DFT results

orthorhombic Pd₃Na₂Se₄ (Fmmm) by DFT (PBEsol) → volume of the conventional unit cell 793.9 Å³, number of formula units Z 4
Cd2Sb2O7 (Fd-3m) by DFT (PBEsol) → cell volume (88 atoms) 1101 Å³
tetragonal Ni₂Co₂GeSi (P4mm) by DFT-LDA (remark: doubtful) → unit cell volume 66.35 Å³, number of atoms in the cell 6
RbGa2F7 (Cmmm) by r2SCAN meta-GGA → unit cell volume (20 atoms) 252.6 Å³
InGa6N7 (R3m) by PET-OMAD-S (machine-learned potential) → cell volume (hexagonal axes) 501.7 Å³, number of atoms in the cell 42, volume per atom 11.95 Å³
triclinic Ba₈SiGeBr₈ (P1̄) by HSE06 hybrid DFT → unit cell volume (18 atoms) 797.7 Å³, volume per atom 44.32 Å³
Sc3ZnC (P63/m) by DFT (PBEsol) → unit cell volume (10 atoms) 177.8 Å³
hexagonal RhZrGe (P6̄2m) by r2SCAN meta-GGA → unit-cell volume (Z = 3) 149.7 Å³, volume per atom 16.63 Å³
cubic AlFeMnV (F4̄3m) by DFT-LDA → unit-cell volume (Z = 4) 178.9 Å³, volume per atom 11.18 Å³
rhombohedral Fe₂O₃ (R3̄c) by PET-OMat-S (machine-learned potential) → unit cell volume (hexagonal axes, 30 atoms) 318.8 Å³
tetragonal PdTeI (P4₂/mmc) by r2SCAN meta-GGA → cell volume (12 atoms) 366.5 Å³
tetragonal AgCs₂F₆ (I4/mmm) by r2SCAN meta-GGA → unit-cell volume 371.2 Å³, number of atoms in the cell 18
Ba2CdH6 (Fm-3m) by DFT (PBEsol) → unit cell volume 516.3 Å³, number of formula units Z 4, volume per atom 14.34 Å³
tetragonal AuPtPd₂ (P4/mmm) by HSE06 hybrid DFT → conventional cell volume 62.23 Å³, number of formula units Z 1, volume per atom 15.56 Å³
CsCl-type RuTi by optB88-vdW → unit cell volume 29.29 Å³, number of formula units Z 1
tetragonal AuPdZr₄ (I422) by BLYP → cell volume 260.8 Å³, number of formula units Z 2
orthorhombic In₃HgZn₂Ba₆ (Immm) by MACE-MPA-0 (machine-learned potential) → unit cell volume 895.2 Å³, number of atoms in the cell 24
hexagonal Fe₃As (P6₃/mmc) by DFT (PBEsol) → volume of the unit cell (Z = 2) 91.44 Å³
LiBiZr2O6 (P4/mmm) by PET-OMAD-S (machine-learned potential) → cell volume (10 atoms) 136.3 Å³, volume per atom 13.63 Å³
cubic ThPbO₃ (Pm3̄m) by r2SCAN meta-GGA → conventional cell volume 93.55 Å³, number of formula units Z 1
LaFeO3 (Cmcm) by r2SCAN meta-GGA → cell volume V 914.4 Å³, number of formula units Z 12
Mg5ZnO6 (P2/m) by DFT (PBE) → unit cell volume (12 atoms) 116.2 Å³
monoclinic OsK₂Br₆ (P2₁/c) by r2SCAN+rVV10 → conventional cell volume 533.0 Å³, number of atoms in the cell 18
hexagonal Sn₂GaMg₆ (P6̄2m) by r2SCAN meta-GGA → volume of the conventional unit cell 200.5 Å³, number of formula units Z 1